Task: estimate the r2SCAN result for AgPdMg₂ (space group P4/mmm, No. 123).
Answer: cell volume per atom 16.9 Å3/atom

Q: What does r2SCAN give for ordered Sc₀.₅In₀.₂₅Al₀.₂₅N (space group P4mm, No. 99) (ε_biax = +2.25% in the (001) plane)?
A: The cell volume per atom is 11.4 Å3/atom.

Q: What does r2SCAN give for Cu2ZnGeTe2Se2 (space group P1)?
A: The cell volume per atom is 24.4 Å3/atom.

Q: What does r²SCAN+rVV10+SOC give for In₂Ni₄CaLa (space group P6̄m2, No. 187)?
A: The cell volume per atom is 19.5 Å3/atom.